First-principles data

derived from HSE06, and from the study of doping limits (r²SCAN+rVV10, against HSE06's band edges) predicts that Au3NbSe4 [P-43m] has a width of the Fermi-level window between the doping limits of 1.05 eV.